Simulation summary

| Crystal | Space group | Functional | Result |
|---|---|---|---|
| CdSn$_2$Br$_6$ | C2/m, no. 12 | rVV10 | unit-cell volume 554.8 Å³; number of atoms in the cell 18 |
| t-LaVO$_4$ | - | PET-OMAD-S (machine-learned potential) | unit-cell volume (24 atoms) 371.2 Å³; volume per atom 15.46 Å³ |
| Zn$_4$HfSn$_3$O$_{12}$ | P$\bar{1}$, no. 2 | DFT (PBEsol) | unit-cell volume (20 atoms) 221.6 Å³; volume per atom 11.08 Å³ |
| BeAl2Te4 | I-4 | BEEF-vdW | unit-cell volume 417.8 Å³; number of atoms in the cell 14 |
| BaTeSe | C2, no. 5 | r²SCAN+rVV10 | unit-cell volume 441.7 Å³; number of atoms in the cell 12; volume per atom 36.81 Å³ |
| MgO | Fm-3m | vdW-DF-cx | unit-cell volume (Z = 4) 75.68 Å³ |
| B$_2$NP | P$\bar{6}$m2, no. 187 | rev-vdW-DF2 | unit-cell volume 48.74 Å³; number of formula units Z 1; volume per atom 12.18 Å³ |
| La$_5$AsP$_3$ | Cm, no. 8 | HSE06 hybrid DFT | unit-cell volume (18 atoms) 549.5 Å³ |
| Fe$_3$CoNi | P4mm, no. 99 | SevenNet-0 (machine-learned potential) | unit-cell volume (10 atoms) 114.8 Å³ |
| L12 ScAl$_3$ | - | AM05 | unit-cell volume (4 atoms) 67.40 Å³ |
| TiRe | Pm$\bar{3}$m, no. 221 | r2SCAN meta-GGA | unit-cell volume (Z = 1) 29.88 Å³ |
| NiAs-type PtSb | - | RPBE | unit-cell volume (Z = 2) 87.15 Å³; volume per atom 21.79 Å³ |
| MgScCo$_4$ | F$\bar{4}$3m, no. 216 | DFT (PBEsol) | unit-cell volume (Z = 4) 309.0 Å³ |
| AgMgZnF$_7$ | P1, no. 1 | r2SCAN meta-GGA | unit-cell volume 153.2 Å³; number of atoms in the cell 10 |
| TiNb$_2$Ni$_2$Ru | I4/mmm, no. 139 | HSE12s | unit-cell volume (24 atoms) 338.7 Å³; volume per atom 14.11 Å³ |
| Sc$_7$In$_3$N$_2$ | Cmmm, no. 65 | r2SCAN meta-GGA | unit-cell volume (24 atoms) 446.2 Å³; volume per atom 18.59 Å³ |
| In$_5$Ga$_2$P$_7$ | I$\bar{4}$m2, no. 119 | HSE06 hybrid DFT | unit-cell volume (Z = 2) 675.0 Å³ |
| ZrNbFe3Rh | P-6m2 | r2SCAN meta-GGA | unit-cell volume (12 atoms) 177.1 Å³ |
| Si$_2$GeC | P$\bar{4}$m2, no. 115 | DFT (PBEsol) | unit-cell volume (Z = 1) 59.68 Å³; volume per atom 14.92 Å³ |
| Ba$_2$Pt$_3$O$_8$ | R$\bar{3}$m, no. 166 | r2SCAN meta-GGA | unit-cell volume (hexagonal axes) 607.6 Å³; number of atoms in the cell 39 |
| CuAgSb$_2$ | Pm, no. 6 | PET-OMat-S (machine-learned potential) | unit-cell volume 84.53 Å³; number of formula units Z 1 |
| Ca2Pd3Si2 | C2/m | r2SCAN meta-GGA | unit-cell volume 266.7 Å³; number of formula units Z 2; volume per atom 19.05 Å³ |
| ScTi$_2$Mn$_9$ | R$\bar{3}$m, no. 166 | r2SCAN meta-GGA | unit-cell volume (hexagonal axes) 541.1 Å³; number of atoms in the cell 36 |
| CaSiO$_3$-walstromite | - | r2SCAN meta-GGA | unit-cell volume (Z = 6) 375.9 Å³; volume per atom 12.53 Å³ |
| La$_3$PdSn$_3$Ge$_2$ | P$\bar{6}$2m, no. 189 | r2SCAN meta-GGA | unit-cell volume (Z = 1) 230.1 Å³ |
| Pd$_5$Ag | P4/mmm, no. 123 | DFT (PBEsol) | unit-cell volume 89.23 Å³; number of atoms in the cell 6; volume per atom 14.87 Å³ |
| In$_6$AlBN$_8$ | P$\bar{4}$2m, no. 111 | DFT (PBEsol) | unit-cell volume 211.5 Å³; number of formula units Z 1 |
| melilite-type Ho$_2$Be$_2$SiO$_7$ | - | r2SCAN meta-GGA | unit-cell volume 248.6 Å³; number of formula units Z 2 |
| LaAc$_4$Pt$_4$ | C2/m, no. 12 | r2SCAN meta-GGA | unit-cell volume (18 atoms) 587.7 Å³ |
| Ti$_2$Ni$_2$Ga | Cmmm, no. 65 | r2SCAN meta-GGA | unit-cell volume (10 atoms) 138.5 Å³ |
| WZ GaAs | - | SCAN | unit-cell volume 90.94 Å³; number of atoms in the cell 4; volume per atom 22.74 Å³ |
| SrIr$_3$GaAl$_2$ | P4/nmm, no. 129 | r²SCAN+rVV10 | unit-cell volume 246.1 Å³; number of atoms in the cell 14 |